Crystal	Symmetry	Method	Result
Tl2SeS	Fmmm	r2SCAN+rVV10	volume of the unit cell (32 atoms) 867.5 Å³; volume per atom 27.11 Å³
rhombohedral YCo$_4$Sn$_3$Sb$_9$	R3, no. 146	r2SCAN+rVV10	volume of the unit cell (hexagonal axes) 1119 Å³; number of formula units Z 3
tetragonal barium calcium tungstate	I4/m, no. 87	r2SCAN meta-GGA	cell volume 298.3 Å³; number of formula units Z 2; volume per atom 14.92 Å³
tetragonal LiMoIr$_6$	P4/mmm, no. 123	r2SCAN meta-GGA	cell volume V (Z = 1) 111.7 Å³; volume per atom 13.96 Å³
tetragonal Sr$_2$CoFeO$_6$	I4/mmm, no. 139	r2SCAN+U	cell volume V 228.0 Å³; number of atoms in the cell 20; volume per atom 11.40 Å³
Al3InN4	P-43m	r2SCAN meta-GGA	cell volume V (8 atoms) 92.54 Å³
cubic NbZn$_2$	Fd-3m, no. 227	r2SCAN meta-GGA	unit cell volume 353.3 Å³; number of atoms in the cell 24; volume per atom 14.72 Å³
demicheleite-(Br) (bismuth sulfide bromide)	-	HSEsol	volume of the conventional unit cell 325.8 Å³; number of formula units Z 4; volume per atom 27.15 Å³
BaSi2	P4332	DFT (PBEsol)	conventional cell volume (Z = 4) 298.0 Å³
CaPt5Ge2	Immm	r2SCAN meta-GGA	unit cell volume (16 atoms) 276.2 Å³
Cu4SnP10	R3m	MACE-MPA-0 (machine-learned potential)	unit cell volume (hexagonal axes) 817.0 Å³; number of formula units Z 3
cubic Au$_3$VSe$_4$	P-43m, no. 215	r2SCAN+rVV10	volume of the unit cell 210.9 Å³; number of formula units Z 1
monoclinic gallium monoiodide	C2/m, no. 12	rev-vdW-DF2	unit cell volume 1089 Å³; number of formula units Z 16
Na3PSe3S	R3c	r2SCAN meta-GGA	conventional cell volume (hexagonal axes) 1142 Å³; number of atoms in the cell 48
orthorhombic NbMoGe$_2$Si$_2$	Amm2, no. 38	SevenNet-l3i5 (machine-learned potential)	unit-cell volume (12 atoms) 179.0 Å³; volume per atom 14.92 Å³
monoclinic Sc$_2$Mn$_3$Sn	C2/m, no. 12	PET-OMat-S (machine-learned potential)	unit cell volume 203.0 Å³; number of formula units Z 2
tetragonal Sr$_4$PBiO	I4mm, no. 107	optPBE-vdW	cell volume 417.7 Å³; number of formula units Z 2; volume per atom 29.84 Å³
BiNiIrO6	P42nm	r2SCAN+U	conventional cell volume (18 atoms) 209.7 Å³; volume per atom 11.65 Å³
SiC	P-6m2	DFT-LDA	unit cell volume 52.55 Å³; number of formula units Z 2; volume per atom 13.14 Å³
tetragonal FeCo$_2$PdN	P4/mmm, no. 123	PET-OMat-S (machine-learned potential)	conventional cell volume 55.70 Å³; number of formula units Z 1
tetragonal Hf$_3$VFe$_4$	P4/mmm, no. 123	DFT (PBEsol)	conventional cell volume (8 atoms) 111.7 Å³; volume per atom 13.96 Å³
cubic Ca$_3$Hg$_3$Sb$_4$	I-43d, no. 220	r2SCAN meta-GGA	unit-cell volume (40 atoms) 1102 Å³
tetragonal CdMg$_4$O$_5$	I-4m2, no. 119	PET-OMAD-S+D3(BJ) (machine-learned potential)	volume of the unit cell 249.4 Å³; number of formula units Z 2
monoclinic CsRb$_2$NbSe$_3$Te	Cm, no. 8	r2SCAN meta-GGA	unit-cell volume (Z = 2) 642.2 Å³; volume per atom 40.14 Å³
orthorhombic CsNa$_5$As$_2$	Immm, no. 71	MACE-MPA-0 (machine-learned potential)	cell volume 538.6 Å³; number of formula units Z 2; volume per atom 33.66 Å³
monoclinic CoMnS$_3$	P2$_1$/m, no. 11	PET-OMat-S (machine-learned potential)	unit cell volume 155.4 Å³; number of atoms in the cell 10
tetragonal LaAg$_2$AlIn	P4/mmm, no. 123	r2SCAN meta-GGA	unit-cell volume (Z = 2) 230.9 Å³
CdI2-type MgI2	P-3m1	CHGNet 0.3.0+D3(BJ) (machine-learned potential)	unit cell volume 99.44 Å³; number of formula units Z 1; volume per atom 33.15 Å³
CsNa2SbS4	I-42m	DFT (PBEsol)	volume of the unit cell 468.3 Å³; number of atoms in the cell 16
trigonal K$_2$CoO$_2$F	P-3m1, no. 164	PET-OMat-S (machine-learned potential)	volume of the conventional unit cell 80.16 Å³; number of formula units Z 1; volume per atom 13.36 Å³
rhombohedral CoNiAl$_4$	R-3m, no. 166	EAM (force field)	volume of the unit cell (hexagonal axes, 18 atoms) 303.7 Å³; volume per atom 16.87 Å³
monoclinic ordered Cd$_{0.75}$Hg$_{0.25}$Se$_{0.25}$Te$_{0.75}$	Cm, no. 8	Stillinger-Weber (force field)	unit cell volume (16 atoms) 517.0 Å³